1. Ag2GeTe3 (Cmc2_1): r2SCAN+SOC (remark: The undoped crystal's own electrons and holes change the coefficient by 10 μV/K or more up to 10¹⁸ per cm³ at 300 K, up to 10¹⁹ at 600 K and up to 10²⁰ at 900 K, and the second set's often at heavier doping and lower temperature too. Those values, of which some even have their sign reversed, hang on the gap, and on giving electrons and holes the same relaxation time. r2SCAN usually makes a gap too narrow. HSE06 gives these bands a gap of 0.44 eV) intrinsic thermopower at room temperature -158 uV/K, intrinsic thermopower at 600 K -62 uV/K, intrinsic thermopower at 900 K -4 uV/K
2. BaMgZn2Al2 (P-3m1): r²SCAN distance between the nearest zinc and aluminum atoms 2.58 Å, distance between the nearest magnesium and zinc atoms 2.96 Å, distance between the nearest barium and aluminum atoms 3.58 Å
3. YAuInAl4 (P4/mmm): SevenNet-l3i5 (machine-learned potential) (remark: without LO-TO splitting) maximum zone-center phonon frequency (no LO-TO splitting) 300 1/cm
4. Ca11InSb9 (Iba2): r2SCAN+rVV10 dE_g/dP -33.6 meV/GPa, computed hydrostatic deformation potential of the gap (dE_g/dlnV) 1.38 eV, computed logarithmic volume derivative of the minimum direct bandgap 1.14 eV, bulk modulus B 41.0 GPa
5. MgAg7BeIn23As16Se16 (P1), ion: Ag, by: vacancy, directions: 1: a learned potential (on structures that it relaxed and DFT didn't) Ag vacancy migration barrier along the lowest-energy path (machine-learning potential) 0.88 eV
6. Ti6Co5Ga (Immm): r²SCAN distance between the nearest titanium and cobalt atoms 2.58 Å, distance between the nearest titanium and gallium atoms 2.65 Å
7. alumotantite (AlTaO4), (110) face: r²SCAN γ_surf 1.40 J/m^2
8. CsMnIrH6 (P2_13): r²SCAN enthalpy of formation -0.33 eV/atom
9. Ba3SeF3 (R-3), at 300 kelvin: r2SCAN+rVV10 lattice heat conductivity 3.1 W/m·K, isotope-pure lattice thermal conductivity (LTC) 3.1 W/m·K, phonon thermal conductivity for a grain size of 100 nm 1.8 W/m·K, thermal diffusivity due to phonons 2.1 mm²/s, isochoric heat capacity per unit volume 1.44 MJ/(m³ K), anharmonic linewidth/frequency (heat-capacity-weighted, %) 3.4
10. CaGaSn2 (I4/mmm): r²SCAN magnitude of the Ga quadrupole coupling constant 20.0 MHz, highest ν_NQR(Ga) 10.0 MHz, Sn-site V_zz -9.73 ×10²¹ V/m², η_Q(Sn) 0.00
11. Sc2Se2S (C2/m): HSE06+SOC intrinsic electrical conductivity divided by the relaxation time at 900 K 0.0013 ×10¹⁸ per Ω m s
12. BaPd2InSi (P4/nmm): r²SCAN magnitude of the In quadrupole coupling constant 76.8 MHz, highest ν_NQR(In) 12.8 MHz, Si-site V_zz -1.24 ×10²¹ V/m², η_Q(Si) 0.00
13. ordered Mg0.5Cd0.5Se0.5Te0.5 (R3m), (11-20) face, 8.8 Å thick: HISS+SOC computed min. direct gap 2.876 eV
14. Cs3ZnH5 (I4/mcm), Au_Zn, on 1 of 4 sublattice sites: PBEsol (remark: doubtful: the moment doesn't fit the electron count, so bands are partly filled on this k-mesh) total magnetic moment per cell 0.889 μB, largest local spin magnetic moment μ_spin 0.142 μB
15. CoPdCu2N (P4/mmm): SCAN+rVV10 magnetization M 0.34 μB per atom
16. Re4PS8Br2 (P-1): HSE06 computed E_g^dir 1.92 eV
17. PdPt14Ge (Cmmm): r²SCAN energy width ΔE of the hyperbolic window 0.00 eV, mean interband ε″ (800–2500 nm) 51
18. NaBaIrH6 (F-43m): r²SCAN computed E_g^dir 3.61 eV, computed energy gap including spin-orbit interaction 3.24 eV
19. SmCoGa2 (Cmmm): r²SCAN stiffness matrix element C44 43.3 GPa, stiffness matrix element C55 42.6 GPa, stiffness matrix element C66 59.2 GPa
20. Sc0.233Mg0.767S (Fm-3m), random alloy: r²SCAN mixing energy 59.0 meV per atom, mixing enthalpy interaction parameter 0.659 eV per shared site, ρ 2.87 g/cm3, excess volume over the linear Vegard interpolation between end members 0.5 %
21. 2H-WS2 (P63/mmc), C on S's site next to C on S's site: HSE06 binding energy of the complex (C_S^× + C_S^× ⇌ (C_S–C_S)^×, positive if bound) 0.70 eV, binding energy of the complex (C_S′ + C_S^× ⇌ (C_S–C_S)′, positive if bound) 0.87 eV, binding energy of the complex (C_S′ + C_S′ ⇌ (C_S–C_S)′′, positive if bound) 0.49 eV
22. NdCdGa (P-62m): HSE06 undoped a-axis Seebeck coefficient at room temperature -5 uV/K, undoped a-axis Seebeck coefficient at 600 K -17 uV/K, undoped a-axis Seebeck coefficient at 900 K -29 uV/K, Seebeck coefficient S_c of the undoped material at room temperature -17 uV/K, Seebeck coefficient S_c of the undoped material at 600 K -26 uV/K, Seebeck coefficient S_c of the undoped material at 900 K -22 uV/K
23. SrCaGaGeN (P21/m), electrons: HSE06+SOC Seebeck coefficient S at T = 900 K and doping concentration 1e+18 cm⁻³ 147 uV/K, Seebeck coefficient S at T = 900 K and doping concentration 1e+19 cm⁻³ -125 uV/K, Seebeck coefficient S at T = 900 K and doping concentration 1e+20 cm⁻³ -282 uV/K, Seebeck coefficient S at T = 900 K and doping concentration 1e+21 cm⁻³ -110 uV/K
24. WAl3 (Pmm2): r²SCAN a 2.761 Å, lattice constant b 4.564 Å, unit cell dimension c 4.816 Å, ρ 7.245 g/cm3, average nearest-neighbor distance ⟨d_NN⟩ 2.745 Å
25. Li8HfO6 (R-3): r²SCAN energy above the convex hull 0.0 meV per atom, cohesive energy E_c 4.80 eV/atom, ρ 4.17 g/cm3, E_form (SOC) -2.402 eV/atom
26. Sr2PtH6 (Cmce), (110) face, 10.2 Å thick: vdW-DF-cx surface electron affinity (EA) 1.79 eV
27. CaNiF6 (R-3): LDA enthalpy of formation -2.58 eV/atom
28. Ga(HF2)F2 (Immm): r2SCAN+rVV10 mean atomic volume 11.4 Å³ per atom
29. film of NdGa2(10-12) on BaMg2P2(10-11): r2SCAN+rVV10 with HSE06 band edges (remark: this method failed a lab check: a barrier's change between two metals on one substrate; 4f levels left out) electron Schottky barrier 0.300 eV, hole Schottky barrier 1.46 eV
30. TiTa4B6 (Cmmm): r²SCAN 3d orbital population per Ti atom (occupied states) 2.8, occupied Ti 3d band center relative to the Fermi level -3.21 eV, 5d orbital population per Ta atom (occupied states) 3.9, occupied Ta 5d band center relative to the Fermi level -3.54 eV, 2p orbital population per B atom (occupied states) 2.6, occupied B 2p band center relative to the Fermi level -5.10 eV
31. non-crystalline Bi–Ti–O (18.6 at.% Bi, 17.9 at.% Ti and 63.6 at.% O): r2SCAN+rVV10 (remark: a learned potential made the glass) mass density 6.742 g/cm3, tensile modulus 75.9 GPa, average cation coordination 5.65, average distance between bonded atoms 2.142 Å, formation energy -2.40 eV/atom
32. MgZrPt (Pnma): r²SCAN Mg-site V_zz -0.94 ×10²¹ V/m², η_Q(Mg) 0.80, magnitude of the Mg quadrupole coupling constant 4.50 MHz, highest ν_NQR(Mg) 1.23 MHz, Zr-site V_zz 5.48 ×10²¹ V/m², η_Q(Zr) 0.01